{"compound": "MnPd3PtNi3", "space_group": "P-4m2", "method": "PBEsol", "remark": "doubtful; another spin order may be lower", "net moment per formula unit [μB]": 6.06}
{"compound": "tetragonal BaWO4", "space_group": "I-42m", "method": "HSE06", "total magnetic moment per formula unit [Bohr magnetons]": 0.00}
{"compound": "C14 YOs2", "method": "r2SCAN", "magnetic moment per formula unit [μB]": 0.00}
{"compound": "orthorhombic RbLi2Sb", "space_group": "Pmmn", "method": "r2SCAN+rVV10", "magnetic moment per formula unit [μB]": 0.00}
{"compound": "monoclinic NiSeO3F", "space_group": "P21/c", "method": "PBE+U", "remark": "another spin order may be lower", "magnetic moment [μB/formula unit]": 1.00}
{"compound": "orthorhombic VFeRhPt", "space_group": "Pmmm", "method": "r2SCAN", "total magnetic moment per formula unit [μB]": 1.73}
{"compound": "rhombohedral Y2Fe2Ni15", "space_group": "R-3m", "method": "r2SCAN", "magnetic moment [μB/formula unit]": 13.30}
{"compound": "CrO2Cl2", "space_group": "P21", "method": "r2SCAN+rVV10", "magnetic moment [μB per formula unit]": 0.00}
{"compound": "Mn6FeIr4Ga", "space_group": "I-4m2", "method": "r2SCAN", "net moment [μB/formula unit]": 3.80}
{"compound": "MgTiCrO5", "space_group": "P-1", "method": "PBE+U", "remark": "another spin order may be lower", "net magnetic moment [μB per formula unit]": 2.0}
{"compound": "Sr2FeVO6", "space_group": "P4/mmm", "method": "PBE", "remark": "other calculations of this phase find no net moment", "net magnetic moment [μB per formula unit]": 2.90}
{"compound": "cubic ReTeS", "space_group": "F-43m", "method": "r2SCAN", "total spin moment [μB per formula unit]": 0.00}
{"compound": "orthorhombic NbNBr2", "space_group": "Imm2", "method": "r2SCAN+D4", "total magnetic moment [μB per formula unit]": 0.00}
{"compound": "orthorhombic Sr2BiVO6", "space_group": "Cmc21", "method": "r2SCAN+U", "magnetic moment per formula unit [μB]": 0.00}
{"compound": "orthorhombic PN2H", "space_group": "P212121", "method": "r2SCAN+rVV10", "magnetic moment [μB per formula unit]": 0.00}
{"compound": "tetragonal Sc4HfGa5", "space_group": "P4/mmm", "method": "r2SCAN", "magnetic moment [μB per formula unit]": 0.00}